Simulation summary

InSbO3 (R3m) by AM05 => conventional cell volume (hexagonal axes, 15 atoms) 237.5 Å³
Hf₆N₂O (P3̄1m, trigonal) by rev-vdW-DF2 => conventional cell volume 136.3 Å³, number of formula units Z 1, volume per atom 15.14 Å³
rhombohedral Al4C3 (R-3m) by PET-OMat-S (machine-learned potential) => unit cell volume (hexagonal axes, 21 atoms) 244.7 Å³
Be7HgSi8As4P12 (P1) by HSE06 => conventional cell volume 565.8 Å³, number of formula units Z 1, volume per atom 17.68 Å³
rock-salt CsBr (Fm-3m) by PBE => unit cell volume (Z = 4) 404.2 Å³
HfRh₆Ga (P4/mmm, tetragonal) by PBEsol => volume of the conventional unit cell 113.8 Å³, number of formula units Z 1, volume per atom 14.22 Å³
BaPdS₂ (Cmcm, orthorhombic) by r2SCAN+rVV10 => unit cell volume 405.3 Å³, number of atoms in the cell 16
B1 HfC by PBE+SOC => unit cell volume (Z = 4) 100.3 Å³